1. cubic Cr3B7O13Br boracite: r2SCAN+U energy above hull 0.0 meV/atom, density 3.86 g/cm³
2. FePt(001)/CrN(100) interface: r2SCAN+rVV10 (remark: this method failed a lab check: work of separation) work of separation 2.70 J/m²